Computed values

Crystal, Space group, System, Method, Result
NiNb2O6 (nickel niobium oxide), P42/mnm, -, r2SCAN+U, mean atoms-in-molecules (AIM) basin volume for Ni 8.9 Å³; mean atoms-in-molecules (AIM) basin volume for Nb 8.9 Å³; mean atoms-in-molecules (AIM) basin volume for O 12.5 Å³
intermetallic Zr5Fe4Ag, P4/mmm, -, DFT-r2SCAN, largest spin magnetic moment in an atom-centered sphere 1.71 μB
Ba2Bi2O7 (barium bismuth oxide), C2/m, biaxially strained by -1.2% in the (010) plane, DFT-r2SCAN, electron effective mass 0.62 m_e
La2PbSi2 (lanthanum lead silicide), Cmmm, -, r2SCAN+rVV10, density 6.94 g/cm3; formation energy with respect to competing phases -23 meV atom⁻¹; cohesive energy 5.03 eV atom⁻¹; DOS at the Fermi level 0.48 per eV per atom
BaGaAlO4 (barium gallium aluminum oxide), C2, electron transport, HSE06 + SOC, S at carrier concentration 1e+18 cm⁻³ and T = 300 K -382 μV/K; S at carrier concentration 1e+19 cm⁻³ and T = 300 K -194 μV/K; S at carrier concentration 1e+20 cm⁻³ and T = 300 K -58 μV/K
B2 Bi1 Ca1 O6, R-3, -, DFT-HSE06, theoretical bandgap energy 0.9 eV
Mo0.75W0.25Te2 on WTeSe, -, -, r2SCAN+rVV10, adhesion energy 17.41 meV Å⁻²; interlayer distance d 3.696 Å; interface dipole (ID) -0.06 eV
Na2Ag3Br8 (sodium silver bromide), C2/m, -, r2SCAN+rVV10, spin polarization P of the electric current 3 %
(10-10)-oriented intermetallic YCo3Ni2 surface, P6/mmm, -, DFT-r2SCAN, surface energy γ 2.0 J/m2
Pd2PtZn4, Cmmm, -, DFT-r2SCAN, R(450 nm) 53 %; R(550 nm) 59 %; R(633 nm) 69 %; R(650 nm) 70 %
intermetallic MnPd4Al3, R-3m, -, DFT-r2SCAN, net spin moment 0.6 μB per atom
C22H12S2, P21, -, r2SCAN+rVV10, E_above_hull 156 meV atom⁻¹; cohesive energy 5.61 eV atom⁻¹; density 1.54 g/cm3